Computed values

With DFT (PBEsol), we obtain for monoclinic NiO4W a volume of the conventional unit cell of 125.1 Å³, a number of atoms in the cell of 12 and a volume per atom of 10.43 Å³.